First-principles data

| Crystal | Space group | Case | Functional | Remark | Result |
|---|---|---|---|---|---|
| aluminum selenide (AlSe) | Fm-3m | - | DFT-r2SCAN | - | V/N 20.1 Å^3/atom |
| VTaNbN3 | P3m1 | - | PET-OMat-S (machine-learned potential) | - | lowest ω$_{opt}$(Γ) (< 0 if imaginary) 99.86 cm⁻¹ |
| potassium beryllium hydride (K$_{2}$BeH$_{4}$) | Pnma | - | DFT-HSE06 | - | computed smallest direct band-gap energy E$_{g}$,dir 5.97 eV; computed band gap with SOC 5.93 eV |
| Ba2RhCuGa6 | R-3m | - | DFT-r2SCAN | - | σ$_{abs}$/V for a small spherical nanoparticle in water at λ = 400–700 nm 16 μm²/μm³; σ$_{abs}$/V for a small spherical nanoparticle in water at λ = 700–1350 nm 5.1 μm²/μm³ |
| Ga$_{0.8125}$Al$_{0.1875}$N/Ga$_{0.875}$In$_{0.125}$N heterojunction, strained to GaN (0001) | - | - | HSE06+SOC | this method failed a lab check: barrier for holes | ΔE$_{v}$ (Ga0.8125Al0.1875N relative to Ga0.875In0.125N) -0.279 eV |
| magnesium palladium boride (MgPd$_{3}$B) | Cm | - | DFT-r2SCAN | - | density of electronic states at ε$_{F}$ 0.21 per eV per atom |
| barium palladium fluoride (Ba$_{2}$PdF$_{6}$) | Cmce | positive charge carriers (holes) | r2SCAN+SOC | The holes are so heavy that they may hop rather than move in bands, which the calculation assumes | S (600 K, doping 1e+18 cm⁻³) 812 μV/K; S (600 K, doping 1e+19 cm⁻³) 613 μV/K; S (600 K, doping 1e+20 cm⁻³) 414 μV/K; S (600 K, doping 1e+21 cm⁻³) 210 μV/K |
| Gd1 Ge16 O48 Ta1 Ti14 | R3 | - | r2SCAN+U+rVV10 | - | V/N 13.9 Å^3/atom |
| aluminum tantalum sulfide (AlTaS$_{4}$) | P2/m | - | r2SCAN+SOC | - | spin-orbit-induced spin splitting in the valence band 0.00 meV; linear spin-splitting coefficient for holes 0.00 eV Å; spin-splitting energy ΔE (CB) 0.00 meV; conduction-band spin-splitting coefficient α 0.00 eV Å |
| Cr2 Ge2 La2 N1 | C2/m | - | DFT-r2SCAN | - | electric field gradient V$_{zz}$ at N -0.56 ×10²¹ V/m²; EFG asymmetry parameter η at the N site 0.11; magnitude of the N quadrupole coupling constant 0.275 MHz; highest NQR transition frequency for N 0.214 MHz |
| D022 VNi$_{3}$ | - | - | DFT-r2SCAN | metallic, and in good metals electrons carry most of the heat | electronic thermal conductivity κ$_{e}$ at 300 K estimated using the Wiedemann-Franz law 54 W/m-K; ratio of bulk modulus to shear modulus 2.18; P-wave velocity V$_{P}$ 6.69 km/s; transverse acoustic velocity 3.57 km/s; average sound velocity 3.98 km/s; Debye characteristic temperature 536 K; κ$_{min}$ 1.6 W/m-K |
| Co-Ni compound Co$_{3}$Ni$_{2}$ | P4/mmm | - | DFT-r2SCAN | - | bulk modulus B 217 GPa |